First-principles data

orthorhombic CrAlZnS$_{4}$ (Imma) was studied in r²SCAN+rVV10 (remark: other calculations of this phase find no net moment), where its total spin moment per formula unit equals 3.00 μB.

Within r2SCAN meta-GGA, hexagonal Ti$_{3}$PtN$_{2}$ (P6$_{3}$/mmc) is found to have a magnetic moment of 0.00 μB per formula unit.